formula; space group; system; functional; remark; calculated VBM–CBM gap [eV]; experiment
orthorhombic Ba3Ag5; No. 63; -; HSE06; -; 0.00; -
(001) tetragonal Ta2Mo surface; No. 129; 9.8 Å thick layer; PBEsol+DMFT; -; 0.00; -
(100) tetragonal Au4Cu surface; No. 87; 9.6 Å thick layer; HSE06; -; 0.00; -
orthorhombic PbLuCuSe2S; No. 62; -; HSE06; -; 1.93; -
Y0.5La0.5ScO3; No. 62; randomly mixed alloy; HSE06; -; 6.01; -
rhombohedral Ba2EuB6O12; No. 148; -; HSE06; -; 2.19; -
chalcopyrite CuAlTe2; -; -1.5% biaxial strain parallel to (001); B3LYP; -; 2.59; unstrained CuAlTe2 (I-42d): band gap = 2.06 eV
monoclinic ZnPSeS2; No. 12; -; HSE06; -; 2.79; -
(010) monoclinic Ni3AgSn2Bi surface; No. 8; 10.4 Å thick layer; HISS; -; 0.00; -
monoclinic Pb2Ge3C; No. 8; P = 2 GPa; HSE06; -; 0.00; -
Li2ZnGeTe4; I-42m; -; r²SCAN50; -; 3.35; -
(010) monoclinic Ge3Se4 surface; No. 12; 9.3 Å thick layer; r²SCAN+SOC; -; 0.00; -
Mg3Bi2; R-3c; (0001) surface, 8.6 Å film; HSE06; -; 1.20; Mg3Bi2 (amorphous): optical gap = 0.15 eV (film, possibly lowered by composition fluctuations, optical measurements)
monoclinic Li2DySbS4; No. 10; -; HSE06; 4f levels left out; 2.00; -
orthorhombic Li6Ni2MnSc2VMo4O16; No. 16; -; HSE06; -; 2.82; -
triclinic C9H14N2O2S2; No. 2; -; HSE06; -; 3.60; -
CaMg2Sn3; Cmmm; -; r²SCAN; -; 0.00; -
Tl2LaYSe4; P2/m; -; r²SCAN+rVV10; -; 1.53; -
tetragonal Y2PtAu; No. 123; -; TM; -; 0.00; -
monoclinic Cs2Pa3O8; No. 12; -; HSE06; -; 0.58; -
LaICl2; P21/m; -; HSE06; -; 4.08; -
tetragonal K2BiUO6; No. 83; -; HSE06; -; 1.92; -
trigonal K3NaCr2O8; -; -; HSE06; -; 4.49; -
monoclinic AuS; No. 12; -1.5% biaxial strain parallel to (100); B3PW91; -; 1.91; -
monoclinic C12H8Cl2N4Ni; No. 14; -; HSE06; -; 3.30; -
monoclinic Y3HfSb4; No. 13; -; r²SCAN+rVV10; -; 0.00; -
monoclinic Cu2IrO5; No. 15; -; r²SCAN; -; 0.00; -
KNaTa2O6; Fm-3m; -1.5% biaxial strain in the (001) plane; B1WC; -; 3.52; -
Ba3Ga4O9; P-1; -; DD-RSH-CAM with spin-orbit coupling; -; 6.56; -
cubic Cs2RbGaF6; No. 225; -; PBEsol; -; 6.21; -
rhombohedral In5Ga2P5As2; No. 160; -; HSE06; -; 0.91; -
tetragonal Zr2CoNiSb2; No. 115; at the lattice parameters of Zr2CoNiBi2; PBEsol; -; 0.00; -